Crystal	Space group	System	Functional	Remark	Seebeck coefficient (1e+18 cm⁻³ doping, 600 K) [μV/K]	Seebeck coefficient (1e+19 cm⁻³ doping, 600 K) [μV/K]	Seebeck coefficient (1e+20 cm⁻³ doping, 600 K) [μV/K]	Seebeck coefficient (1e+21 cm⁻³ doping, 600 K) [μV/K]
AgCuGa2Se4	I-4	hole transport	r2SCAN with spin–orbit coupling	The undoped crystal's own electrons and holes change the coefficient by 10 μV/K or more up to 10¹⁸ per cm³ at 600 K and up to 10¹⁹ at 900 K, and the second set's often at heavier doping and lower temperature too. Those values, of which some even have their sign reversed, hang on the gap, and on giving electrons and holes the same relaxation time. r2SCAN usually makes a gap too narrow. HSE06 gives these bands a gap of 1.28 eV	584	436	256	121